Compound  Symmetry  System  Method  Remark  Result
AuCr2S4  Fd-3m  -  r²SCAN  -  partial DOS of Au 5d states at E_F per eV and Au atom 0.40; partial DOS of Cr 3d states at E_F per eV and Cr atom 0.28; partial DOS of S 3p states at E_F per eV and S atom 0.37
monoclinic O8 P2 Sn1 W1  C2/m, monoclinic  -  r²SCAN+U  -  tin 5s occupation number per atom 1.9; tin 5s band centre (filled states only, valence band top at zero) -4.32 eV; tin 5p occupation number per atom 0.8; tin 5p band centre (filled states only, valence band top at zero) -5.13 eV; tungsten 5d occupation number per atom 3.5; tungsten 5d band centre (filled states only, valence band top at zero) -4.11 eV
monoclinic Co1 Mo2 Ru4 W1  C2/m, monoclinic  -  PET-OMat-S (machine-learned potential)  -  bulk modulus 271 GPa
triclinic Cr2 Rh4 Ru3  P-1, triclinic  -  r²SCAN  -  volume per atom 13.4 Å3/atom
FePd5Se  P4/mmm  -  r²SCAN  -  maximum local spin magnetic moment μ_spin within a sphere 3.64 μB
monoclinic Ag1 Cl5 Nd1 Rb1  C2/c, monoclinic  -  r²SCAN+rVV10  4f levels left out  E_above_hull 93 meV per atom; volumetric mass density 3.43 g/cc
Cu2BeSiSe4  I-42m  holes  r²SCAN+SOC  The undoped crystal's own electrons and holes change the coefficient by 10 μV/K or more up to 10¹⁸ per cm³ at 900 K, and the second set's often at heavier doping and lower temperature too. Those values hang on the gap, and on giving electrons and holes the same relaxation time. r2SCAN usually makes a gap too narrow. HSE06 gives these bands a gap of 1.63 eV  absolute Seebeck coefficient S(T = 300 K) at doping level N = 1e+18 cm⁻³ 492 μV/K; absolute Seebeck coefficient S(T = 300 K) at doping level N = 1e+19 cm⁻³ 305 μV/K; absolute Seebeck coefficient S(T = 300 K) at doping level N = 1e+20 cm⁻³ 151 μV/K; absolute Seebeck coefficient S(T = 300 K) at doping level N = 1e+21 cm⁻³ 55 μV/K
tetragonal Cd1 Cl2 I2 Tl2  I4/mmm, tetragonal  -  r²SCAN+rVV10  -  valence-band separation E_v1 − E_v2 0.01 eV